Calculated properties

## K2NiF6 (space group Fm-3m)
r2SCAN, of the electrons alone, at long wavelengths results
linear birefringence: 0.000
refractive index (RI): 1.534

## ordered Hf0.5Ti0.5F4 (space group Cmmm, #65)
r2SCAN, of the electrons alone, at long wavelengths results
linear birefringence: 0.052
refractive index (RI): 1.625

## Bi2CsClF6 (space group Cmcm, #63)
r2SCAN, of the electrons alone, at long wavelengths results
linear birefringence: 0.042
refractive index (RI): 1.769

## AsPS3 (space group C2, #5)
r2SCAN, of the electrons alone results
linear birefringence: 0.674
refractive index (RI): 2.472

## ThNF (thorium nitride fluoride) (space group R-3m, #166)
HSE06, of the electrons alone, at long wavelengths results
linear birefringence: 0.247
refractive index (RI): 2.149

## LuLi3F6 (space group C2/m, #12)
r2SCAN, of the electrons alone, at long wavelengths results
linear birefringence: 0.051
refractive index (RI): 1.451

## MoO3·H2O (space group Cmc21, #36)
r2SCAN, of the electrons alone, at long wavelengths results
linear birefringence: 0.497
refractive index (RI): 2.069

## Bi2Se3 (space group C2/m)
r2SCAN, of the electrons alone, at long wavelengths results
linear birefringence: 0.764
refractive index (RI): 3.808

## V2BaK4S8 (space group Ibam, #72)
r2SCAN, of the electrons alone, at long wavelengths results
linear birefringence: 0.071
refractive index (RI): 2.112

## BiScPo3 (space group C2/m, #12)
r2SCAN, of the electrons alone, at long wavelengths results
linear birefringence: 1.015
refractive index (RI): 4.413

## TlC2N3 (space group Cmcm)
r2SCAN, of the electrons alone results
linear birefringence: 0.590
refractive index (RI): 1.975

## SrS4O13 (space group C2/c, #15)
r2SCAN, of the electrons alone, at long wavelengths results
linear birefringence: 0.054
refractive index (RI): 1.539

## Na5PS4Cl2 (space group Amm2, #38)
r2SCAN, of the electrons alone, at long wavelengths results
linear birefringence: 0.062
refractive index (RI): 1.744

## WTaO5I (space group Cm, #8)
r2SCAN, of the electrons alone results
linear birefringence: 0.377
refractive index (RI): 2.374

## LaTe2O5Cl (space group P-1, #2)
r2SCAN, of the electrons alone, at long wavelengths results
linear birefringence: 0.207
refractive index (RI): 2.055

## Li2SnF6 (space group P-31m)
r2SCAN, of the electrons alone, at long wavelengths results
linear birefringence: 0.002
refractive index (RI): 1.477